rhombohedral MgTiBr₆ (R3̄, No. 148); SevenNet-l3i5 (machine-learned potential); lowest optical phonon at the zone centre (negative if imaginary) 51.90 cm⁻¹
tetragonal In₂GeTe (I4̄2d, No. 122), -0.8% (001) biaxial strain; SG4; lowest optical phonon at the zone centre (negative if imaginary) 33.70 cm⁻¹
rock-salt RbF, uniaxial strain ε = -1% along [110]; PBEsol; lowest optical phonon at the zone centre (negative if imaginary) 145.5 cm⁻¹; mean electronic relative permittivity 2.146; long-wavelength refractive index (mean over directions) 1.465; vs experiment: unstrained RbF (Fm-3m): refractive index = 1.397 (at 589 nm); unstrained RbF (NaCl structure, Fm-3m): electronic permittivity = 1.93 (290 K)
rhombohedral PbWF₆ (R3̄, No. 148); PBEsol; lowest optical phonon at the zone centre (negative if imaginary) 69.32 cm⁻¹
triclinic LaYO₄ (P1, No. 1), +3% (010) biaxial strain; PBEsol; lowest optical phonon at the zone centre (negative if imaginary) 110.1 cm⁻¹; mean electronic relative permittivity 4.314; long-wavelength refractive index (mean over directions) 2.077
Ti3VAl2C2 (P3m1); r2SCAN; lowest optical phonon at the zone centre (negative if imaginary) 103.8 cm⁻¹
tetragonal InAl₃P₂As₂ (P4̄m2, No. 115), uniaxial strain ε = +2% along [110]; r2SCAN; lowest optical phonon at the zone centre (negative if imaginary) 64.28 cm⁻¹; mean lattice thermal conductivity at 300 K 21.39 W/(m K); lattice thermal conductivity across the c axis at 300 K 25.78 W/(m K); lattice thermal conductivity along the c axis at 300 K 12.61 W/(m K); mean lattice thermal conductivity at 300 K with a single isotope of each element 21.42 W/(m K)
monoclinic SrAl₄O₇ (C2/c, No. 15); r2SCAN; lowest optical phonon at the zone centre (negative if imaginary) 100.0 cm⁻¹; mean electronic relative permittivity 2.658; long-wavelength refractive index (mean over directions) 1.630; vs experiment: refractive index = 1.614 (at 589 nm, least principal value)
tetragonal CoNiTe₂O₂ (P4mm, No. 99), +2.4% (001) biaxial strain; r2SCAN (remark: doubtful: the cells may be in different spin or electronic states, so their differences needn't come from the stated change); lowest optical phonon at the zone centre (negative if imaginary) 35.68 cm⁻¹
anti-rutile Ti₂N, -3% (110) biaxial strain; HSE06; lowest optical phonon at the zone centre (negative if imaginary) 48.73 cm⁻¹
tetragonal BaZrPb₂O₆ (P4mm, No. 99); MACE-MPA-0 (machine-learned potential); lowest optical phonon at the zone centre (negative if imaginary) -88.56 cm⁻¹
rhombohedral Cd₂Zn₃Se₂Te₃ (R3m, No. 160); PET-MAD-S 1.6 (machine-learned potential); lowest optical phonon at the zone centre (negative if imaginary) 25.50 cm⁻¹; mean lattice thermal conductivity at 300 K 3.908 W/(m K); lattice thermal conductivity across the c axis at 300 K 4.423 W/(m K); mean lattice thermal conductivity at 300 K with a single isotope of each element 3.981 W/(m K)